## fcc Au(111) deposited on rhombohedral RbHoS2(0001), fit 2
r²SCAN+rVV10 results
shortest nearest-neighbour distance across the interface: 3.43 angstrom
interface dipole Δ: 3.31 eV

## W2MoSe2S4 (No. 156)
r²SCAN and r²SCAN+rVV10 results
low-frequency dielectric constant: 11.0

## Ta (elemental tantalum) (No. 229)
DFT (r2SCAN) results
electron-phonon resistivity at 300 K: 14.0 micro-ohm cm
observed: resistivity = 12.45 μΩ cm (bcc, 298 K)

## Li8Pb3 (No. 166)
HSE06 with spin–orbit coupling results
S (undoped, 300 K): 1 μV K⁻¹
S (undoped, 600 K): 3 μV K⁻¹
S (undoped, 900 K): 5 μV K⁻¹

## ordered Rb0.5Na0.5TlCl4 (No. 82)
r²SCAN+rVV10 shifted to the HSE06 gap results
photon energy at which the direct absorption coefficient reaches 1 μm⁻¹: 3.53 eV
computed onset–gap separation (E_onset − E_gap): 0.02 eV
photon energy at which the direct absorption coefficient reaches 10 μm⁻¹: 3.95 eV
α_dir(589 nm): 0.00 per μm
limiting efficiency of a 0.5-micrometre-thick solar cell based on the direct absorption spectrum: 1.1 %

## Ca2N (P-3m1)
r²SCAN+rVV10 results
density of states at the Fermi level: 0.25 per eV per atom

## Rb3NaAu2Bi2 (Pm)
r²SCAN+rVV10 results
formation energy per atom: -0.44 eV per atom

## (311)-oriented L12 Pt3Ag surface (No. 221), t_film = 4.8 Å
r²SCAN+SOC results
computed energy band gap: 0.00 eV

## ordered Hf0.5Zr0.5O2 (No. 7), Ga_Hf–W_Hf, alloy in an ordered configuration
PBE0 results
remark: a level of Ga_Hf–W_Hf may be missing
(1+/2+) defect level above the top of the valence band: 0.94 eV
(0/1+) defect level above the top of the valence band: 3.71 eV
(1-/0) defect level above the top of the valence band: 4.19 eV
(2-/1-) defect level above the top of the valence band: 5.18 eV

## Y2Ni2Sn (No. 71)
DFT (r2SCAN) results
CIELAB lightness L*: 78
CIELAB a*: -2
CIE 1976 b* coordinate: 6
CIELAB chroma: 6

## Mn3Fe2Ni (No. 156)
PBEsol+DMFT results
highest long-lived on-site d-electron moment in the paramagnetic (PM) phase: 3.466 Bohr magnetons
highest instantaneous on-site magnetic moment of the d electrons: 3.641 Bohr magnetons

## ScRh2In (No. 123)
DFT (r2SCAN) results
remark: metallic, and in good metals electrons carry most of the heat
bulk modulus divided by modulus of rigidity: 2.27
longitudinal sound velocity: 5.28 km/s
transverse sound velocity: 2.78 km/s
average sound velocity: 3.11 km/s
Debye temperature θD: 365 K
minimum lattice thermal conductivity κ_min: 0.94 W/mK